DFT results

Q: What does r²SCAN give for LaEuON [P4/mmm]?
A: The mass density is 7.68 g/cm³, the cohesive energy per atom is 5.72 eV atom⁻¹ and the Fermi-level density of states is 0.54 per eV per atom.

Q: What does r²SCAN give for Ba3TaVO8 [P-3]?
A: The mass density is 6.31 g/cm³, the formation energy with respect to competing phases is 6 meV per atom and the cohesive energy per atom is 6.38 eV atom⁻¹.

Q: What does PBE give for Ag2MnF6 [P-3m1]?
A: The mass density is 5.33 g/cm³, the formation energy with respect to competing phases is -13 meV per atom and the cohesive energy per atom is 3.53 eV atom⁻¹.

Task: estimate the r²SCAN result for La3MgAlSe7 [P63].
Answer: mass density 5.37 g/cm³, formation energy with respect to competing phases -18 meV per atom and cohesive energy per atom 4.86 eV atom⁻¹

Q: What does r²SCAN+rVV10 give for tetragonal La2NCl3 [#132]?
A: The mass density is 4.56 g/cm³, the formation energy with respect to competing phases is 100 meV per atom and the cohesive energy per atom is 5.38 eV atom⁻¹.

Q: What does PBE give for tetragonal BeB2O4 [#82]?
A: The mass density is 3.17 g/cm³ and the cohesive energy per atom is 6.53 eV atom⁻¹.

Task: estimate the r²SCAN+rVV10 result for tetragonal TlHBr2 [#140].
Answer: mass density 5.65 g/cm³, formation energy with respect to competing phases -8 meV per atom and cohesive energy per atom 2.53 eV atom⁻¹

Q: What does r²SCAN give for orthorhombic CsPt3Pb [#63] (spin-unpolarized)?
A: The mass density is 10.90 g/cm³, the cohesive energy per atom is 4.29 eV atom⁻¹ and the Fermi-level density of states is 0.65 per eV per atom.

Q: What does r²SCAN give for monoclinic KSi2N3 [#15]?
A: The mass density is 3.12 g/cm³, the formation energy with respect to competing phases is -74 meV per atom and the cohesive energy per atom is 5.23 eV atom⁻¹.

Task: estimate the rev-vdW-DF2 result for triclinic Hg3HfCl6 [#2].
Answer: mass density 6.14 g/cm³

Q: What does r²SCAN give for Zr8Ti [Pmma]?
A: The mass density is 6.38 g/cm³, the formation energy with respect to competing phases is 15 meV per atom, the cohesive energy per atom is 5.56 eV atom⁻¹ and the Fermi-level density of states is 0.84 per eV per atom.

Q: What does r²SCAN give for orthorhombic Rb2BiH [#62]?
A: The mass density is 4.06 g/cm³ and the formation energy with respect to competing phases is 22 meV per atom.